DFT results

Y3B in P6322, #182 by r²SCAN -> net magnetic moment 1.53 μB/formula unit
BiAl40N39 in Cm, #8 by r²SCAN -> magnetic moment 0.00 μB per formula unit
TaVWCrAgAl in P4mm, #99 by r²SCAN -> net magnetic moment 0.00 μB per formula unit
MnRuCo2Pb2 in P-3m1, #164 by revPBE (remark: another spin order may be lower) -> total spin moment 5.63 μB/formula unit
Th3PaAl8 in P6/mmm, #191 by r²SCAN (remark: the magnetic order is undecided) -> net moment per formula unit 1.05 μB
W2CrB2 in P4/mbm by r²SCAN -> total magnetic moment per formula unit 0.00 μB
VNiSi in F-43m by LDA (remark: another spin order may be lower) -> net moment 0.89 μB per formula unit
Ba2ScUO6 in Fm-3m by r²SCAN (remark: the magnetic order is undecided) -> total magnetic moment per formula unit 0.00 μB